Calculated properties

| crystal | space group | system | functional | result |
|---|---|---|---|---|
| Ba2FeTaO6 | #65 | double counting: following, kelvin: 600 | PBEsol+DMFT at 600 K, paramagnetic | band gap of the paramagnetic state from DMFT 1.3 eV; largest persistent on-site moment along one axis in the paramagnetic DMFT solution 4.7 Bohr magnetons; largest DMFT instantaneous local moment m_inst along the spin quantisation axis 4.72 Bohr magnetons |
| V3SbH4 | #123 | double counting: fixed, kelvin: 600 | PBEsol+DMFT at 600 K with a fixed double counting, paramagnetic | band gap of the paramagnetic state from DMFT 0.0 eV; correlation-induced mass enhancement calculated with DMFT 2.0; Sommerfeld coefficient γ per formula unit from DMFT 26.5 mJ/(mol K²); largest persistent on-site moment along one axis in the paramagnetic DMFT solution 1.1 Bohr magnetons; largest DMFT instantaneous local moment m_inst along the spin quantisation axis 2.25 Bohr magnetons |
| TiMn2Pt3Sb3 | #44 | double counting: fixed, kelvin: 600 | PBEsol+DMFT at 600 K with a fixed double counting, paramagnetic | band gap of the paramagnetic state from DMFT 0.0 eV; largest persistent on-site moment along one axis in the paramagnetic DMFT solution 4.0 Bohr magnetons; largest DMFT instantaneous local moment m_inst along the spin quantisation axis 4.08 Bohr magnetons |
| Mn3FeSb4 | #164 | double counting: fixed, kelvin: 600 | PBEsol+DMFT at 600 K with a fixed double counting, paramagnetic | band gap of the paramagnetic state from DMFT 0.0 eV; largest persistent on-site moment along one axis in the paramagnetic DMFT solution 3.4 Bohr magnetons; largest DMFT instantaneous local moment m_inst along the spin quantisation axis 3.60 Bohr magnetons |
| CoFeSeS3 | #6 | double counting: fixed, kelvin: 600 | PBEsol+DMFT at 600 K with a fixed double counting, paramagnetic | band gap of the paramagnetic state from DMFT 0.0 eV; correlation-induced mass enhancement calculated with DMFT 2.7; Sommerfeld coefficient γ per formula unit from DMFT 24.1 mJ/(mol K²); largest persistent on-site moment along one axis in the paramagnetic DMFT solution 0.8 Bohr magnetons; largest DMFT instantaneous local moment m_inst along the spin quantisation axis 1.52 Bohr magnetons |
| LiNi3O4 | #71 | double counting: following, kelvin: 600 | PBEsol+DMFT at 600 K with no U on the anions, paramagnetic | band gap of the paramagnetic state from DMFT 0.0 eV; largest persistent on-site moment along one axis in the paramagnetic DMFT solution 1.6 Bohr magnetons; largest DMFT instantaneous local moment m_inst along the spin quantisation axis 1.79 Bohr magnetons |
| Nb2MnCo2Ga | R-3m | double counting: fixed, kelvin: 600 | PBEsol+DMFT at 600 K with a fixed double counting, paramagnetic | band gap of the paramagnetic state from DMFT 0.0 eV; correlation-induced mass enhancement calculated with DMFT 1.8; Sommerfeld coefficient γ per formula unit from DMFT 38.3 mJ/(mol K²); largest persistent on-site moment along one axis in the paramagnetic DMFT solution 1.3 Bohr magnetons; largest DMFT instantaneous local moment m_inst along the spin quantisation axis 2.41 Bohr magnetons |
| Pb2CrWO6 | I4mm | double counting: following, kelvin: 600 | PBEsol+DMFT at 600 K, paramagnetic | band gap of the paramagnetic state from DMFT 0.0 eV; largest persistent on-site moment along one axis in the paramagnetic DMFT solution 2.7 Bohr magnetons; largest DMFT instantaneous local moment m_inst along the spin quantisation axis 2.91 Bohr magnetons |
| Mn3Ni2Al | P4/mmm | double counting: fixed, kelvin: 600 | PBEsol+DMFT at 600 K with a fixed double counting, paramagnetic | band gap of the paramagnetic state from DMFT 0.0 eV; largest persistent on-site moment along one axis in the paramagnetic DMFT solution 3.5 Bohr magnetons; largest DMFT instantaneous local moment m_inst along the spin quantisation axis 3.71 Bohr magnetons |
| Co3Rh4Ga | Im-3m | double counting: fixed, kelvin: 600 | PBEsol+DMFT at 600 K with a fixed double counting, paramagnetic | band gap of the paramagnetic state from DMFT 0.0 eV; correlation-induced mass enhancement calculated with DMFT 4.3; Sommerfeld coefficient γ per formula unit from DMFT 321.9 mJ/(mol K²); largest persistent on-site moment along one axis in the paramagnetic DMFT solution 1.7 Bohr magnetons; largest DMFT instantaneous local moment m_inst along the spin quantisation axis 1.97 Bohr magnetons |
| NaCo4Se4 | #65 | double counting: fixed, kelvin: 600 | PBEsol+DMFT at 600 K with a fixed double counting, paramagnetic | band gap of the paramagnetic state from DMFT 0.0 eV; correlation-induced mass enhancement calculated with DMFT 2.3; Sommerfeld coefficient γ per formula unit from DMFT 87.4 mJ/(mol K²); largest persistent on-site moment along one axis in the paramagnetic DMFT solution 1.0 Bohr magnetons; largest DMFT instantaneous local moment m_inst along the spin quantisation axis 1.74 Bohr magnetons |
| Li2TcO3 | #15 | double counting: following, kelvin: 600 | PBEsol+DMFT at 600 K, paramagnetic | band gap of the paramagnetic state from DMFT 1.2 eV; largest persistent on-site moment along one axis in the paramagnetic DMFT solution 2.6 Bohr magnetons; largest DMFT instantaneous local moment m_inst along the spin quantisation axis 2.82 Bohr magnetons |
| Cs2Co2Te2Cl | #139 | double counting: following, kelvin: 600 | PBEsol+DMFT at 600 K, paramagnetic | band gap of the paramagnetic state from DMFT 0.0 eV; largest persistent on-site moment along one axis in the paramagnetic DMFT solution 1.9 Bohr magnetons; largest DMFT instantaneous local moment m_inst along the spin quantisation axis 2.02 Bohr magnetons |
| Ba4CoO5 | #129 | double counting: following, kelvin: 600 | PBEsol+DMFT at 600 K, paramagnetic | band gap of the paramagnetic state from DMFT 2.4 eV; largest persistent on-site moment along one axis in the paramagnetic DMFT solution 2.9 Bohr magnetons; largest DMFT instantaneous local moment m_inst along the spin quantisation axis 2.90 Bohr magnetons |
| NiAsSe | P213 | - | PBEsol+DMFT at 600 K with a fixed double counting, paramagnetic | band gap of the paramagnetic state from DMFT 0.0 eV; correlation-induced mass enhancement calculated with DMFT 1.3; Sommerfeld coefficient γ per formula unit from DMFT 5.0 mJ/(mol K²); largest DMFT instantaneous local moment m_inst along the spin quantisation axis 1.05 Bohr magnetons; largest persistent on-site moment along one axis in the paramagnetic DMFT solution 0.1 Bohr magnetons |
| SrMn2O4 | #20 | double counting: following, kelvin: 600 | PBEsol+DMFT at 600 K, paramagnetic | band gap of the paramagnetic state from DMFT 1.8 eV; largest persistent on-site moment along one axis in the paramagnetic DMFT solution 3.9 Bohr magnetons; largest DMFT instantaneous local moment m_inst along the spin quantisation axis 3.98 Bohr magnetons |